HSEsol run on hexagonal CsHgSb (P63/mmc) finished: unit cell volume = 235.3 Å³, number of atoms in the cell = 6
DFT (PBEsol) run on cubic AuCu7 (Fm-3m) finished: cell volume = 389.6 Å³, number of atoms in the cell = 32, volume per atom = 12.17 Å³